crystal	space group	case	method	remark	result
ZnInAlO4	Cmcm, no. 63	Mg_In center	r²SCAN with HSE06 band edges	further charges may be stable	transition level above valence band (0/-1) 1.19 eV; transition level below conduction band (0/-1) 2.15 eV
Rb3GaP2O8	C2/m	-	r2SCAN	-	formation energy -2.36 eV/atom
diamond-cubic Ge	-	N_Ge–C_Ge complex	r2SCAN	-	binding energy (positive if they attract) (C_Ge(0) + N_Ge(0) → C_Ge–N_Ge(0)) 0.41 eV; binding energy (positive if they attract) (C_Ge(0) + N_Ge(-1) → C_Ge–N_Ge(-1)) 0.46 eV
BaSr5Te6	C2/m, no. 12	-	r²SCAN+rVV10 and r²SCAN	-	strongest infrared line 117 cm-1; strongest infrared line's intensity 518 km/mol; total infrared intensity 1853 km/mol; highest polar longitudinal frequency 164 cm-1
CsPb2CrBr8	P-1, no. 2	-	HSE06	-	calculated least direct gap 3.00 eV; calculated band gap with spin-orbit coupling 2.93 eV
Ni2GaAl4	R-3m, no. 166	-	r2SCAN	-	resistivity times mean free path along worst axis 15.0 ×10⁻¹⁶ Ω m²
Sn3(P2O7)2	P21/c, no. 14	for T = 300 K	r2SCAN	-	median free path (heat carriers) 24 nm; median speed (heat carriers) 1.9 km/s; median lifetime (heat carriers) 13 ps
WPt12In3	P4/mmm, no. 123	-	r2SCAN	-	states at Fermi level with spin-orbit coupling 0.50 per eV per atom